Computed values

At the Eliashberg theory (on r2SCAN's linear response, with PBEsol's spin-orbit correction) level, Y3Te2S2 in C2/m shows a Sommerfeld coefficient γ in r2SCAN, with any correction for spin-orbit coupling of 5.10 mJ/(mol K²), a superconducting temperature by anisotropic Eliashberg theory in r2SCAN, with any correction for spin-orbit coupling of 0.0 K, an electron-phonon coupling λ of 0.25, a superconducting temperature by isotropic Eliashberg theory of 0.0 K, a product of λ and the phonons' mean square energy in r2SCAN, with any correction for spin-orbit coupling of 92 meV² and a logarithmic mean energy of the phonons that couple in r2SCAN, with any correction for spin-orbit coupling of 15.2 meV. According to r2SCAN with the coupling to phonons, Zr5Mo in C2/m (spin-orbit: if heavy) has a Sommerfeld coefficient γ in r2SCAN, with any correction for spin-orbit coupling of 30.61 mJ/(mol K²). At the Eliashberg theory (on r2SCAN's linear response, with PBEsol's spin-orbit correction) level, hafnium silicon selenide (HfSiSe) in P4/nmm shows a Sommerfeld coefficient γ in r2SCAN, with any correction for spin-orbit coupling of 1.28 mJ/(mol K²), a superconducting temperature by anisotropic Eliashberg theory in r2SCAN, with any correction for spin-orbit coupling of 0.0 K, an electron-phonon coupling λ in r2SCAN, with any correction for spin-orbit coupling of 0.16, a superconducting temperature by isotropic Eliashberg theory in r2SCAN, with any correction for spin-orbit coupling of 0.0 K, a product of λ and the phonons' mean square energy of 132 meV² and a logarithmic mean energy of the phonons that couple in r2SCAN, with any correction for spin-orbit coupling of 17.4 meV. At the Eliashberg theory (on r2SCAN's linear response, with PBEsol's spin-orbit correction) level, Sc3SbTe2 in Immm shows a Sommerfeld coefficient γ in r2SCAN, with any correction for spin-orbit coupling of 12.36 mJ/(mol K²), a superconducting temperature by anisotropic Eliashberg theory in r2SCAN, with any correction for spin-orbit coupling of 0.2 K, an electron-phonon coupling λ of 0.38, a superconducting temperature by isotropic Eliashberg theory of 0.2 K, a London penetration depth without defects in r2SCAN, with any correction for spin-orbit coupling of 56 nm and a coherence length without defects of 2859 nm. According to r2SCAN with the coupling to phonons, La12Ni6Zn in Im-3 has a Sommerfeld coefficient γ in r2SCAN, with any correction for spin-orbit coupling of 80.10 mJ/(mol K²). According to r2SCAN with the coupling to phonons, La6ZnSi2 in Ama2 (spin-orbit: if heavy) has a Sommerfeld coefficient γ in r2SCAN, with any correction for spin-orbit coupling of 52.11 mJ/(mol K²). At the r2SCAN with the coupling to phonons level, TiNb2 in P21/m shows a Sommerfeld coefficient γ in r2SCAN, with any correction for spin-orbit coupling of 20.69 mJ/(mol K²). According to Eliashberg theory (on r2SCAN's linear response, with PBEsol's spin-orbit correction), NbW2 in Fmmm has a Sommerfeld coefficient γ in r2SCAN, with any correction for spin-orbit coupling of 3.61 mJ/(mol K²), a superconducting temperature by anisotropic Eliashberg theory in r2SCAN, with any correction for spin-orbit coupling of 0.0 K, an electron-phonon coupling λ of 0.21, a superconducting temperature by isotropic Eliashberg theory of 0.0 K, a product of λ and the phonons' mean square energy in r2SCAN, with any correction for spin-orbit coupling of 106 meV² and a logarithmic mean energy of the phonons that couple in r2SCAN, with any correction for spin-orbit coupling of 19.9 meV.